First-principles data

| Crystal | Symmetry | Case | measured | Method | Result |
|---|---|---|---|---|---|
| P63/m Sr3GaN3(0001) on R-3m Bi2GeTe4(0001) | - | - | - | r2SCAN+rVV10 | work of separation 0.54 J/m²; shortest distance across 2.97 Å |
| FeOF | No. 84 | at 300 kelvin | - | r2SCAN+U | frequency below which heat is carried in 100 nm grains (50%) 123 cm-1; frequency below which heat is carried in 100 nm grains (90%) 256 cm-1 |
| Ba5Bi2OSe | P4/mmm | - | - | HSE06 with spin–orbit coupling | undoped Seebeck coefficient (a, 300 K) 217 μV/K; undoped Seebeck coefficient (a, 600 K) 137 μV/K; undoped Seebeck coefficient (a, 900 K) 104 μV/K; undoped Seebeck coefficient (c, 300 K) -413 μV/K; undoped Seebeck coefficient (c, 600 K) -352 μV/K; undoped Seebeck coefficient (c, 900 K) -269 μV/K |
| 21H-SiC | P3m1 | -1% biaxial strain in the (0001) plane | unstrained SiC (phase not stated): electron mass 0.6 m_e | PBEsol | mean electron effective mass 0.49 m_e |